| compound | space group | theory | result |
|---|---|---|---|
| Sc2Rh4Cu2B | I4/mmm, No. 139 | PBEsol | unit-cell volume (18 atoms) 240.6 Å³ |
| GeCSi2O8 | C2, No. 5 | PBE | unit-cell volume 297.0 Å³; number of atoms in the cell 24 |
| Cd3SSe2 | I4/mmm, No. 139 | PBE | cell volume V 276.9 Å³; number of atoms in the cell 12; volume per atom 23.07 Å³ |
| LaCuAuSn2 | I-4m2, No. 119 | vdW-DF-cx | unit cell volume (Z = 2) 231.1 Å³ |